## Ir4Al5Ge (space group No. 65)
r2SCAN results
DOS within ~0.2 eV of E_F: 0.476 states/eV per atom

## InBiSe2 (space group No. 15)
WC results
DOS within ~0.2 eV of E_F: 0.196 states/eV per atom

## Sc2Zn (space group No. 139)
vdW-DF-cx results
DOS within ~0.2 eV of E_F: 1.385 states/eV per atom
⟨v_F⟩: 1.849 10⁵ m/s

## CdTi (space group No. 187), in the MgTi lattice
r²SCAN+rVV10 results
DOS within ~0.2 eV of E_F: 0.694 states/eV per atom

## Sc2TiO (space group P63/mmc), on the lattice of Sc2ZrO
r2SCAN results
DOS within ~0.2 eV of E_F: 0.927 states/eV per atom

## Pt4Au, (101) film, about 10 Å thick ({531} on the underlying cubic axes), with Ni for the outermost Pt
r2SCAN results
DOS within ~0.2 eV of E_F: 1.059 states/eV per atom
spin polarization P close to the Fermi level: -24.66 %
largest local spin magnetic moment μ_spin: 1.088 μ_B

## Ta3Ir4Cu (space group No. 47)
LDA results
DOS within ~0.2 eV of E_F: 0.801 states/eV per atom

## FeCo4Mn (space group No. 191), under uniaxial strain of -2.4% in the [0001] direction
PBEsol results
remark: doubtful
DOS within ~0.2 eV of E_F: 1.076 states/eV per atom
spin polarization P close to the Fermi level: -27.14 %
largest local spin magnetic moment μ_spin: 2.611 μ_B
strain energy E_s: 7.797 meV/atom
stress along the uniaxial loading direction (positive for tension): -9.926 GPa

## CaLa2Ga3 (space group No. 123), under uniaxial strain of +1.2% in the [001] direction
BEEF-vdW results
DOS within ~0.2 eV of E_F: 0.818 states/eV per atom
strain energy E_s: 0.554 meV/atom
stress along the uniaxial loading direction (positive for tension): 0.350 GPa

## Au2SnSb2 (space group R-3m)
HSE06 results
DOS within ~0.2 eV of E_F: 0.418 states/eV per atom

## TaWV2C4 (space group C2/m), on the lattice of ZrWV2C4
r²SCAN+D3(BJ) results
remark: doubtful: the average over energy may be far from the value at the Fermi level itself, and can even change the other way
DOS within ~0.2 eV of E_F: 0.438 states/eV per atom

## CaZn4 (space group I4/mmm)
LDA results
DOS within ~0.2 eV of E_F: 0.459 states/eV per atom

## ZrMoSi2 (space group No. 25)
HSE06 results
DOS within ~0.2 eV of E_F: 0.364 states/eV per atom
⟨v_F⟩: 6.759 10⁵ m/s

## ZrMoN (space group No. 157)
OFR2 results
DOS within ~0.2 eV of E_F: 0.366 states/eV per atom

## TiMo2S5Se (space group No. 156)
rVV10 results
DOS within ~0.2 eV of E_F: 0.248 states/eV per atom
Voigt–Reuss–Hill shear modulus: 30.02 GPa
E_Hill: 75.83 GPa
single-crystal elastic constant C11: 177.3 GPa
single-crystal elastic constant C12: 55.16 GPa
single-crystal elastic constant C13: 15.60 GPa

## SrCaSi4 (space group No. 119), (100) facet, 4.3 Å thick layer
HSE06 results
DOS within ~0.2 eV of E_F: 0.492 states/eV per atom